DFT results

[r²SCAN] double perovskite DyO6RuSr2(10-1) surface, terminated by O over O and O, from the bulk band edges (remark: 4f levels left out): surface IP = 5.3 eV
[r2SCAN+U] clinopyroxene Ge2NaO6V(100) surface, terminated by half a layer of NaV over O, from the bulk band edges: surface IP = 3.8 eV
[r²SCAN] As8Ga7In(110) surface (No. 216), terminated by InGa3As4 over Ga4As4, from the bulk band edges: surface IP = 5.0 eV
[HSE] WMo3S8 (P-6m2), (0001) surface, ending in S over Mo, S, S, Mo, S, S and Mo, from the bulk band edges: surface IP = 5.6 eV
[GGA-PBEsol] AgSe3SrY(100) surface (No. 11), film 8.0 angstroms in thickness: surface IP = 5.4 eV
[r²SCAN] Cl3O6Sm3W(10-10) surface (No. 176) (remark: 4f levels left out): surface IP = 7.0 eV
[r2SCAN+rVV10] Sr2Te4Zr(011) surface (No. 55), terminated by Te over Sr, from the bulk band edges: surface IP = 4.4 eV
[r²SCAN] Al2As6Ga3In(100) surface (No. 5), film 12.1 angstroms in thickness: surface IP = 5.3 eV
[HSE] β-copper(II) diphosphate(11-1) surface (No. 12), terminated by O over O, from the bulk band edges: surface IP = 9.6 eV
[r2SCAN+rVV10] Ba3GdInS6(05-54) surface (No. 167), terminated by S over S and S, from the bulk band edges: surface IP = 5.3 eV
[HSE] Na3YBr6 (sodium yttrium bromide) (No. 14), (10-1) surface, terminated by Br over Br, Br and Na, from the bulk band edges: surface IP = 8.0 eV
[WC] AlInO3(100) surface (No. 62), film 10.5 angstroms in thickness: surface IP = 6.7 eV